Computed values

r²SCAN gives BaMgZn2 in Pnma, No. 62 a main component V_zz of the EFG tensor at Ba of 4.21 ×10²¹ V/m², a η_Q(Ba) of 0.89, an absolute value of the nuclear quadrupole coupling constant of barium of 24.0 MHz, a highest nuclear quadrupole resonance frequency of barium of 13.5 MHz, a main component V_zz of the EFG tensor at Mg of 1.23 ×10²¹ V/m² and a η_Q(Mg) of 0.49.

r2SCAN+rVV10 gives C12H16Br2CuN4O4 in P2_1/c, No. 14 a calculated bandgap energy of 1.8 eV.

r²SCAN gives Hf2Zr2C3 in C2/m, No. 12 an orbital-resolved DOS at E_F for Hf 5d (eV⁻¹ per Hf atom) of 0.44, an orbital-resolved DOS at E_F for Zr 4d (eV⁻¹ per Zr atom) of 0.43 and an orbital-resolved DOS at E_F for C 2p (eV⁻¹ per C atom) of 0.092.

r²SCAN predicts that Y2NiRu in P4/mmm, No. 123 has a G-modulus of 48.2 GPa, a tensile modulus of 125 GPa, a Poisson's ratio (μ) of 0.30, a mass density of 7.24 g/cm^3, a bulk modulus −V(∂P/∂V) of 103 GPa and a universal anisotropic index of 0.35.

r²SCAN predicts that Ba2Pt3IrO12 in C2/m, No. 12 has a g(E_F) of 0.26 per eV per atom.

r²SCAN gives Pd2ZnAl in Fm-3m, No. 225 a formation energy from the elements of -0.7 eV atom⁻¹.

HSE predicts that Ru_{i} in a-HfO2 (mean value for the sites sampled) (remark: this method failed its lab check; a learned potential made the glass) has a U_eff (q = +3) of 0.71 eV, a U_eff (q = +2) of 1.19 eV and a U_eff (q = +1) of 0.31 eV.

CAM-B3LYP gives Ti2PtNiGe2 in R3m, No. 160 (remark: without LO-TO splitting) a highest phonon wavenumber at q = 0 (without LO–TO splitting) of 317 cm^-1.

r2SCAN+SOC predicts that holes in BiAlTeO6 in P312 has a thermopower at 300 K for a doping level of 1e+18 cm⁻³ of 498 uV/K, a thermopower at 300 K for a doping level of 1e+19 cm⁻³ of 302 uV/K, a thermopower at 300 K for a doping level of 1e+20 cm⁻³ of 129 uV/K and a thermopower at 300 K for a doping level of 1e+21 cm⁻³ of 56 uV/K.

r²SCAN predicts that W3Mo4Cr in P4/mmm, No. 123 has a g(E_F) of 0.53 per eV per atom.

HSE gives Nb6MoRu(100) surface in I4/mmm, No. 139 (11.3-Å-thick slab) (remark: doubtful: it includes the strain energy of another functional's geometry) a γ_surf of 2.7 J/m2.

r²SCAN gives YFe4Ge2 in Pnnm, No. 58 (spin-unpolarized) a formation energy from the elements of 0.1 eV atom⁻¹.

r2SCAN+rVV10 predicts that the (001) surface of Ba3BPS7 in Pnma (ending in 2 S over P) has an out-of-plane displacement of outer sulfur atoms (positive away from the slab centre) of -0.27 angstrom.

r2SCAN+rVV10 gives Tl2Pb2USe6 in C2/m a number of electrons in occupied 6s states per Tl atom of 1.9, a VBM-referenced center of mass of the occupied Tl 6s partial DOS of -3.98 eV, a number of electrons in occupied 6p states per Tl atom of 1.0, a number of electrons in occupied 6s states per Pb atom of 1.9, a VBM-referenced center of mass of the occupied Pb 6s partial DOS of -6.62 eV and a number of electrons in occupied 6p states per Pb atom of 1.6.

r2SCAN+rVV10 with HSE06 band edges gives Sb on As's site in Al4SbAs3 in P-43m (in the growth that favours it most) a ΔE_f(q = +1) with the Fermi energy at the VBM of 0.54 eV and a ΔE_f(q = 0) with the Fermi energy at the VBM of 0.07 eV.

HSE predicts that holes trapped by the film itself in amorphous Si3N4 (mean over sites) (remark: this method failed its lab check in oxides; a learned potential made the glass) has a U_eff (q = +1) of 0.17 eV.

r2SCAN+rVV10 gives amorphous Si70B15Y15 oxide (remark: a learned potential made the glass) a longitudinal acoustic (LA) sound velocity v_LA of 5.24 km s⁻¹ and a transverse sound velocity of 3.04 km s⁻¹.

r²SCAN predicts that Ho2Pd2Pb in P4/mbm, No. 127 has an imaginary part of the interband dielectric function at 3 eV of 15 and an imaginary part of the interband dielectric function at 5 eV of 6.6.

r2SCAN shifted to the HSE06 gap predicts that Rb2CeTe3O12 in R-3m, No. 166 has a refractive index at 589 nm (E ⊥ c) of 1.86 and an index of refraction along c at a wavelength of 589 nm of 1.91.

r2SCAN+rVV10 with HSE06 band edges gives I4/mcm Mo5Si3(100) on I-42d SiO2(001) (remark: this method failed a lab check: a barrier's change between two metals on one substrate) an n-type barrier height of 3.36 eV and a p-type barrier height of 4.47 eV.

r²SCAN gives V4AlSiC2 in P-6m2, No. 187 a net spin moment of 0.0 Bohr magnetons per atom.

r²SCAN gives Ba2Cu2GaF12 in P-1 a mean atomic volume of 13 A^3/atom.

r²SCAN gives LiYTi2O6 in R3, No. 146 (under uniaxial strain of +1% in the [11-20] direction, other dimensions fixed) an E_strained − E_unstrained of 0.760 meV/atom and a uniaxial stress (tension positive) of 2.644 GPa.

dielectric-dependent PBE0 gives a-Al0.9Mg0.1O1.45/germanium (remark: a learned potential made the glass; this method failed its lab check) a calculated gate dielectric bandgap of 7.085 eV.

r²SCAN gives Ag6In in R-3, No. 148 (remark: elastically unstable) a mass density of 10 g/cm^3.

r²SCAN predicts that La4YC10 in Fmmm, No. 69 has an imaginary part of the interband dielectric function at 3 eV of 1.4 and an imaginary part of the interband dielectric function at 5 eV of 2.0.

r2SCAN+rVV10 gives BiTe2 in C2/m a stiffness matrix element C44 of 4.5 GPa, a stiffness matrix element C55 of 12.4 GPa, a stiffness matrix element C66 of 16.5 GPa, a stiffness matrix element C15 of 2.0 GPa, a stiffness matrix element C25 of -1.3 GPa and a stiffness matrix element C35 of 3.2 GPa.

r2SCAN+U predicts that V2MoSiO6 in P1, No. 1 (for T = 600 K) has a 50% thermal conductivity accumulation frequency at 100 nm grain size of 110 cm^-1 and a 90% thermal conductivity accumulation frequency at 100 nm grain size of 208 cm^-1.

r2SCAN+U gives beta-cobaltous sulfate a mean coefficient of linear thermal expansion at 100 K of 7.5 ppm/°C, a mean coefficient of linear thermal expansion at 200 K of 11.0 ppm/°C, a mean coefficient of linear thermal expansion at 300 K of 12.4 ppm/°C, a mean coefficient of linear thermal expansion at 400 K of 13.1 ppm/°C, a mean coefficient of linear thermal expansion at 500 K of 13.6 ppm/°C and a mean coefficient of linear thermal expansion at 700 K of 14.1 ppm/°C.

r2SCAN+rVV10 gives C22H28CuN2O10 in P-1, No. 2 a spin splitting between the valence band edges of 0.08 eV and a CBM offset between the two spin channels of 0.63 eV.

r²SCAN predicts that AuAg3 in P63/mmc has an ab-plane electron-phonon resistivity at 300 K of 3.024 μΩ cm, a phonon-limited resistivity along the c axis at 300 K of 2.829 μΩ cm, an e-ph coupling constant of 0.173 and an electron mean free path at 300 K of 34.29 nm.

GGA-PBEsol predicts that CuSiAsS in R3m, No. 160 has a formation energy from the elements of -0.3 eV atom⁻¹.